With r²SCAN shifted to the HSE06 gap, we obtain for tetragonal LaOF (P4/nmm) a refractive index at long wavelengths of 1.80, an electronic permittivity of 3.24, a refractive index at 589 nm of 1.82, a birefringence at long wavelengths of 0.043, a birefringence at 589 nm of 0.046 and a Abbe number of 52. With r²SCAN+rVV10 shifted to the HSE06 gap, we obtain for Cs2CaCd2Se4 (C2/m, #12) a refractive index at long wavelengths of 2.22, an electronic permittivity of 4.94, a refractive index at 589 nm of 2.36, a birefringence at long wavelengths of 0.070, a birefringence at 589 nm of 0.086 and an onset of direct absorption at 1 per μm of 2.65 eV. With r²SCAN shifted to the HSE06 gap+SOC, we obtain for PbHBrF2 (P2_1/m, #11) a refractive index at long wavelengths of 2.06, an electronic permittivity of 4.24, a refractive index at 589 nm of 2.14, a birefringence at long wavelengths of 0.222, a birefringence at 589 nm of 0.275 and a Abbe number of 17. With r²SCAN shifted to the HSE06 gap, we obtain for K2NaYF6 (Fm-3m) a refractive index at long wavelengths of 1.40, an electronic permittivity of 1.97, a refractive index at 589 nm of 1.41, a Abbe number of 96, an onset of direct absorption at 1 per μm of 8.75 eV and a computed onset above band gap of 0.17 eV. Calculations on CeMgCl6 (C2/m, #12) with r²SCAN+rVV10 shifted to the HSE06 gap yield a refractive index at long wavelengths of 1.90, an electronic permittivity of 3.61, a refractive index at 589 nm of 2.00, a birefringence at long wavelengths of 0.095, a birefringence at 589 nm of 0.136 and a Abbe number of 8.7. With r²SCAN+rVV10 shifted to the HSE06 gap, we obtain for C8H6CrO3 (P21/c) a refractive index at long wavelengths of 1.86, an electronic permittivity of 3.48, a refractive index at 589 nm of 1.91, a birefringence at long wavelengths of 0.058, a birefringence at 589 nm of 0.069 and a Abbe number of 25. With r²SCAN+rVV10 shifted to the HSE06 gap, we obtain for C6H4CuN6O4 (C2/m, #12) a refractive index at long wavelengths of 1.75, an electronic permittivity of 3.07, a refractive index at 589 nm of 1.80, a birefringence at long wavelengths of 0.234, a birefringence at 589 nm of 0.250 and a Abbe number of 21. Calculations on POBr3 (Pnma) with r²SCAN+rVV10 shifted to the HSE06 gap yield a refractive index at long wavelengths of 1.84, an electronic permittivity of 3.39, a refractive index at 589 nm of 1.88, a birefringence at long wavelengths of 0.112, a birefringence at 589 nm of 0.127 and a Abbe number of 30. With r²SCAN+rVV10 shifted to the HSE06 gap, we obtain for CsKCd2As2 (P4mm, #99) a refractive index at long wavelengths of 2.99, an electronic permittivity of 8.94, a refractive index at 589 nm of 3.45, a birefringence at long wavelengths of 0.233, a birefringence at 589 nm of 0.105 and an onset of direct absorption at 1 per μm of 0.97 eV. Calculations on Hg2SICl (C2/m, #12) with r²SCAN+rVV10 shifted to the HSE06 gap yield a refractive index at long wavelengths of 2.35, an electronic permittivity of 5.51, a refractive index at 589 nm of 2.56, a birefringence at long wavelengths of 0.217, a birefringence at 589 nm of 0.251 and an onset of direct absorption at 1 per μm of 2.26 eV. With r²SCAN+rVV10 shifted to the HSE06 gap, we obtain for Ca2GeS4 (Fddd, #70) a refractive index at long wavelengths of 2.16, an electronic permittivity of 4.65, a refractive index at 589 nm of 2.24, a birefringence at long wavelengths of 0.063, a birefringence at 589 nm of 0.077 and a Abbe number of 19. Calculations on Rb6HBr3F2 (C2/m, #12) with r²SCAN+rVV10 shifted to the HSE06 gap yield a refractive index at long wavelengths of 1.59, an electronic permittivity of 2.52, a refractive index at 589 nm of 1.61, a birefringence at long wavelengths of 0.019, a birefringence at 589 nm of 0.020 and a Abbe number of 37.